First-principles data

## monoclinic MnFe6Co2 in C2/m, #12
r²SCAN results
resistivity times mean free path along worst axis: 12.6 ×10⁻¹⁶ Ω m²
spin polarisation of current: 68 %

## orthorhombic SrPdGa2Si in Imm2, #44
r²SCAN results
resistivity times mean free path along worst axis: 18.6 ×10⁻¹⁶ Ω m²

## monoclinic SrLa5Se6 in C2/m, #12
r2SCAN+rVV10 results
resistivity times mean free path along worst axis: 20.9 ×10⁻¹⁶ Ω m²

## orthorhombic Hf7Sb2As2 in Imm2, #44
r²SCAN results
resistivity times mean free path along worst axis: 29.7 ×10⁻¹⁶ Ω m²

## hexagonal Sc6CoSb2 in P-62m, #189
r²SCAN results
resistivity times mean free path along worst axis: 52.5 ×10⁻¹⁶ Ω m²
spin polarisation of current: 47 %

## tetragonal Ba2Pd4AuBi3 in P-4m2, #115
r2SCAN+rVV10 results
resistivity times mean free path along worst axis: 41.2 ×10⁻¹⁶ Ω m²

## monoclinic K3LiAuO4 in C2/c, #15
r²SCAN results
resistivity times mean free path along worst axis: 138 ×10⁻¹⁶ Ω m²
spin polarisation of current: -100 %

## orthorhombic CaRhPdAl5 in Imm2, #44
r²SCAN results
resistivity times mean free path along worst axis: 17.9 ×10⁻¹⁶ Ω m²

## Sr4Rh2Zn3 in C2/m
r²SCAN results
resistivity times mean free path along worst axis: 34.2 ×10⁻¹⁶ Ω m²

## PrFe2Ge2 in I4/mmm
r²SCAN results
resistivity times mean free path along worst axis: 19.1 ×10⁻¹⁶ Ω m²
spin polarisation of current: 60 %

## tetragonal Sc2MgGa9 in P4/mmm, #123
r²SCAN results
resistivity times mean free path along worst axis: 10.6 ×10⁻¹⁶ Ω m²

## rhombohedral PtBi2Te in R-3m, #166
r2SCAN+rVV10 results
resistivity times mean free path along worst axis: 10.7 ×10⁻¹⁶ Ω m²

## ZrVRu in Imma
r²SCAN results
resistivity times mean free path along worst axis: 12.9 ×10⁻¹⁶ Ω m²

## orthorhombic Sc2WRu3 in Cmmm, #65
r²SCAN results
resistivity times mean free path along worst axis: 37.9 ×10⁻¹⁶ Ω m²

## monoclinic Ni2CuB in C2/m, #12
r²SCAN results
resistivity times mean free path along worst axis: 16.5 ×10⁻¹⁶ Ω m²

## orthorhombic EuAl3AmO7 in Cmm2, #35
r²SCAN results
resistivity times mean free path along worst axis: 825 ×10⁻¹⁶ Ω m²
spin polarisation of current: 100 %

## orthorhombic LaPd in Pnma, #62
r²SCAN results
resistivity times mean free path along worst axis: 27.5 ×10⁻¹⁶ Ω m²

## hexagonal MgZrZn4 in P6/mmm, #191
r²SCAN results
resistivity times mean free path along worst axis: 15.3 ×10⁻¹⁶ Ω m²

## Ta4NbRh in Cmmm
r²SCAN results
resistivity times mean free path along worst axis: 19.0 ×10⁻¹⁶ Ω m²